Calculated properties

formula	space group	method	calculated blueshift of the absorption onset from the bandgap [eV]	threshold energy for direct absorption of 10 per micrometer [eV]	direct absorption coefficient at 589 nm [per μm]	theoretical maximum power conversion efficiency of a 0.5 μm thick solar cell from direct absorption [%]
IrAsP	P21	r2SCAN shifted to the HSE06 gap	0.72	2.08	10	13.5
Ba2CdZnO2Se2	P3m1	r2SCAN shifted to the HSE06 gap	0.04	3.24	0.00	7.6
CsRbAsH	Cm	r2SCAN+rVV10 shifted to the HSE06 gap	0.36	2.81	2.1	18.2
Sr3Sc2Bi4	C2/m	r2SCAN shifted to the HSE06 gap with spin–orbit coupling	0.34	1.17	32	13.7
FeTaNbO6	P42nm	r2SCAN+U shifted to the HSE06 gap	0.43	3.63	0.00	10.6
K2LiAlBi2	Ibam	r2SCAN+rVV10 shifted to the HSE06 gap	0.11	1.90	14	29.1
Cs3Te2S	P-62m	r2SCAN+rVV10 shifted to the HSE06 gap	1.85	3.40	0.30	5.3
KScGeSe3	P21/m	r2SCAN+rVV10 shifted to the HSE06 gap	0.14	2.19	6.1	26.5
Rb3VTe2S2	Fmm2	r2SCAN+rVV10 shifted to the HSE06 gap	0.02	2.33	7.0	27.1
BaLa2In2Se7	Pbam	r2SCAN+rVV10 shifted to the HSE06 gap	0.36	2.88	2.7	22.7
Rb3HgGe2Br9	P-3m1	r2SCAN+rVV10 shifted to the HSE06 gap	0.31	1.57	28	23.5
Sn4SeS3	Pmn21	r2SCAN+rVV10 shifted to the HSE06 gap	0.17	1.88	19	20.2